{"formula": "Cd2B2O5", "sg": "P-1", "xc": "DFT-r2SCAN", "ΔE(VB1–VB2) [eV]": 0.02}
{"formula": "La3InO6", "sg": "Cmc21", "xc": "DFT-r2SCAN", "ΔE(VB1–VB2) [eV]": 0.00}